{"compound": "TlLaO3", "space_group": "P21/m", "method": "DFT-HSE06", "theoretical direct gap E_g^dir [eV]": 2.54, "calculated density [g/cm³]": 8.28}
{"compound": "Ni3O4", "space_group": "Cmmm", "method": "PBE+U", "V/N [Å3/atom]": 10.4}